r2SCAN predicts that Ag4SO4 in I-42m has an imaginary part of the interband dielectric function at 0.5 eV of 6.4, an imaginary part of the interband dielectric function at 0.75 eV of 1.1, an imaginary part of the interband dielectric function at 1 eV of 0.41, an imaginary part of the interband dielectric function at 1.25 eV of 0.20, an imaginary part of the interband dielectric function at 1.5 eV of 0.12 and an imaginary part of the interband dielectric function at 2 eV of 0.06.